First-principles data

## orthorhombic Ca4AsCl5 (Immm)
r2SCAN+rVV10 results
volume of the conventional unit cell (Z = 2): 520.8 Å³

## monoclinic IrSiSe (P21/c)
DFT (r2SCAN) results
volume of the conventional unit cell (12 atoms): 208.2 Å³

## CaSnF6 (Fm-3m)
DFT (PBEsol) results
volume of the conventional unit cell (32 atoms): 600.2 Å³

## monoclinic Co3IrPt8 (C2/m)
DFT (PBEsol) results
volume of the conventional unit cell (24 atoms): 336.1 Å³